| compound | symmetry | method | result |
|---|---|---|---|
| cubic TiS2 | Fd-3m | PBE | unit cell volume (48 atoms) 946.0 Å³; volume per atom 19.71 Å³ |
| orthorhombic Ag1 Al1 | Pmmn | BEEF-vdW | unit cell volume 68.59 Å³; number of atoms in the cell 4; volume per atom 17.15 Å³ |
| orthorhombic P1 Sb2 Ti4 | Pbam | r2SCAN | unit cell volume (Z = 2) 266.8 Å³; volume per atom 19.06 Å³ |
| orthorhombic O5 Sr2 W1 | Pna2<sub>1</sub> | r2SCAN | unit cell volume (Z = 4) 440.0 Å³ |
| orthorhombic C3 Hf1 Ta2 | Immm | r2SCAN | unit cell volume (12 atoms) 138.1 Å³ |
| monoclinic Al2 Ga3 N3 P2 | Cm | SevenNet-l3i5 (machine-learned potential) | unit cell volume (Z = 2) 284.2 Å³ |
| tetragonal Au1 Cl1 Cs2 Hg1 | P4/nmm | r2SCAN+rVV10 | unit cell volume 372.5 Å³; number of atoms in the cell 10; volume per atom 37.25 Å³ |
| triclinic Nb1 S6 Ta1 | P-1 | r2SCAN+rVV10 | unit cell volume 305.9 Å³; number of formula units Z 2 |
| hexagonal Au1 C2 Ge1 Mn4 | P-6m2 | r2SCAN | unit cell volume (8 atoms) 93.44 Å³; volume per atom 11.68 Å³ |
| cubic Al2 Rh1 | Fm-3m | r2SCAN | unit cell volume (12 atoms) 197.8 Å³; volume per atom 16.49 Å³ |
| beta′-AgZn | Pm-3m | PET-OMAD-S (machine-learned potential) | unit cell volume (Z = 1) 30.23 Å³ |
| orthorhombic Al3 As1 P2 | Imm2 | PBEsol | unit cell volume (12 atoms) 254.9 Å³ |
| monoclinic K2 Se3 Zr1 | C2/m | PBE | unit cell volume 705.1 Å³; number of atoms in the cell 24; volume per atom 29.38 Å³ |
| triclinic Cd3 Hg3 S4 Se2 | P1 | PBEsol | unit cell volume 314.3 Å³; number of atoms in the cell 12; volume per atom 26.19 Å³ |
| orthorhombic Ba2 Ga1 In2 Si5 | Amm2 | PET-OMat-S (machine-learned potential) | unit cell volume 480.9 Å³; number of atoms in the cell 20 |
| orthorhombic Li1 Sb1 Sr1 | Pnma | r2SCAN+rVV10 | unit cell volume (12 atoms) 325.7 Å³; volume per atom 27.14 Å³ |
| orthorhombic Au1 La1 Se2 | Pnnm | HSE06 | unit cell volume 230.4 Å³; number of formula units Z 2 |
| trigonal silver aluminum selenide | P3m1 | PBEsol | unit cell volume 83.53 Å³; number of atoms in the cell 4 |
| rhombohedral C2 Cs2 Mg1 O6 | R-3m | MACE-MPA-0 (machine-learned potential) | unit cell volume (hexagonal axes, 33 atoms) 549.1 Å³; volume per atom 16.64 Å³ |
| trigonal C2 N1 Nb3 Ta3 | P3 | r2SCAN | unit cell volume 123.6 Å³; number of formula units Z 1; volume per atom 13.74 Å³ |
| rhombohedral C2 Nb1 Sc1 | R-3m | PBEsol | unit cell volume (hexagonal axes) 137.8 Å³; number of formula units Z 3 |
| FePtTe4 | P2/m | PBEsol | unit cell volume 138.8 Å³; number of formula units Z 1 |
| tetragonal Cd1 Li2 S4 Sn1 | I-42m | r2SCANh | unit cell volume (16 atoms) 360.9 Å³ |
| orthorhombic Fe2 Ge1 Mn1 Si1 | Pmm2 | PET-OMat-S (machine-learned potential) | unit cell volume 255.4 Å³; number of formula units Z 4 |
| rhombohedral Br2 Cs1 Tl1 | R-3m | PBEsol | unit cell volume (hexagonal axes) 485.7 Å³; number of formula units Z 3 |
| cubic Ag3 S4 Ta1 | P-43m | r2SCAN | unit cell volume (8 atoms) 188.6 Å³; volume per atom 23.57 Å³ |
| trigonal Pb5 Se1 Te5 Zn1 | P3m1 | r2SCAN | unit cell volume 395.4 Å³; number of formula units Z 1 |
| cubic Ag1 Al1 Cl6 Fr1 K1 | F-43m | r2SCAN | unit cell volume 1051 Å³; number of formula units Z 4 |
| trigonal Cu1 Ga3 Ni2 | P-3m1 | PBEsol | unit cell volume 73.22 Å³; number of formula units Z 1 |
| monoclinic Bi2 Ca2 O7 | C2/m | PET-OMat-S (machine-learned potential) | unit cell volume (22 atoms) 402.1 Å³; volume per atom 18.28 Å³ |
| tetragonal Al1 Bi2 Fe1 O6 | P4/mmm | PBE | unit cell volume 111.7 Å³; number of formula units Z 1 |
| fluorite-type Al<sub>2</sub>Cu | Fm-3m | PBEsol | unit cell volume 188.7 Å³; number of atoms in the cell 12; volume per atom 15.72 Å³ |